Formula	Space group	Case	Theory	Result
InPt₂Ti₂ (100)	No. 127	3.7 Å film	PBEsol+DMFT	electronic heat capacity coefficient 29.245 mJ/(mol K²)
Au₂Nb	No. 191	-	PBEsol+DMFT	electronic heat capacity coefficient 2.349 mJ/(mol K²)
AlZrSr₂O₆	No. 225	-	r²SCAN	frequency of the lowest Γ-point optical mode (negative values denote imaginary frequencies) 73.13 cm^-1; αV/3 (300 K) 7.852 10⁻⁶/K; Grüneisen parameter at room temperature 1.449; heat capacity Cp at room temperature 205.5 J/(mol K); entropy at 298.15 K 221.7 J/(mol K)
BiMg₁₅	No. 187	-	r²SCAN	E_above_hull 36 meV/atom; E_coh per atom 1.76 eV/atom; DOS(EF) 0.37 per eV per atom; γ_bare 13.9 mJ/(mol K²); volumetric mass density 2.59 g/cc; heat of formation with spin-orbit effects included -0.009 eV/atom